Sn3O5 in Immm; r2SCAN+rVV10; D_calc: 7.38 g/cm³; signed distance to the hull of all other phases (positive above): 257 meV/atom; cohesive energy per atom: 4.65 eV/atom
Fe₅Ru in Cmmm, no. 65; r²SCAN; D_calc: 8.579 g/cm³; mean nearest-neighbour (NN) spacing: 2.503 angstrom; lattice parameter a: 4.132 angstrom; b lattice parameter: 8.593 angstrom; lattice parameter c: 4.146 angstrom; mean distance d_avg of the 8 nearest atoms from the Ru site: 2.524 angstrom
Cr₈AlSi₃B₈ in Immm, no. 71; GGA-PBEsol; D_calc: 5.77 g/cm³; signed distance to the hull of all other phases (positive above): 19 meV/atom; DOS at E_F: 0.31 per eV per atom
Fe₂Si in P-62m, no. 189; r²SCAN; D_calc: 6.71 g/cm³ [measured: Fe2Si (phase not stated): density = 7 g/cm³]
SrCd5Se6 in C2/m; HSE; D_calc: 6.402 g/cm³; mean nearest-neighbour (NN) spacing: 2.789 angstrom; lattice parameter a: 7.086 angstrom; b lattice parameter: 12.30 angstrom; lattice parameter c: 7.084 angstrom; angle between the a and c axes of the conventional cell: 109.2 degrees
MgHf3B8 in Pmmm; r²SCAN; D_calc: 9.09 g/cm³; signed distance to the hull of all other phases (positive above): 40 meV/atom; cohesive energy per atom: 6.68 eV/atom; DOS at E_F: 0.20 per eV per atom
Sc₃SbTe₂ in R-3m, no. 166; r2SCAN+rVV10; D_calc: 5.60 g/cm³; signed distance to the hull of all other phases (positive above): -1 meV/atom; cohesive energy per atom: 4.72 eV/atom; DOS at E_F: 0.50 per eV per atom
glassy germanium-tellurium-selenium (48 at.% Ge, 20 at.% Te and 32 at.% Se); r2SCAN+rVV10 (remark: a learned potential made the glass); material density: 5.05 g/cm³
Ba₈Sr₂Au in C2/m, no. 12; r²SCAN; D_calc: 3.67 g/cm³
RuW7S16 in Amm2; HSE06+D3; D_calc: 7.82 g/cm³; signed distance to the hull of all other phases (positive above): 113 meV/atom
Pd₄In₃Sn₃ in P3m1, no. 156; r²SCAN; D_calc: 8.762 g/cm³; mean nearest-neighbour (NN) spacing: 2.727 angstrom; lattice parameter a: 4.263 angstrom; lattice parameter c: 13.56 angstrom; mean distance d_avg of the 8 nearest atoms from the Pd site: 2.780 angstrom
glassy Al-Si-K-O (cation ratio Al:Si:K = 51:39:10); r2SCAN+rVV10 (remark: a learned potential made the glass); material density: 2.52 g/cm³
Nb₂MoO₆ in Pbcn, no. 60; r²SCAN; D_calc: 6.13 g/cm³; signed distance to the hull of all other phases (positive above): 39 meV/atom; cohesive energy per atom: 6.51 eV/atom; DOS at E_F: 0.22 per eV per atom
Ni₂HfSb in P6₃/mmc, no. 194; r²SCAN; D_calc: 11.15 g/cm³; cohesive energy per atom: 5.09 eV/atom; DOS at E_F: 0.66 per eV per atom
La₃CS₂ in Fddd, no. 70; r²SCAN; D_calc: 5.62 g/cm³; signed distance to the hull of all other phases (positive above): 8 meV/atom; cohesive energy per atom: 5.95 eV/atom; DOS at E_F: 0.29 per eV per atom
Mo2C8O2NCl4 in Amm2; GGA-PBEsol; D_calc: 3.14 g/cm³; signed distance to the hull of all other phases (positive above): 46 meV/atom; DOS at E_F: 0.33 per eV per atom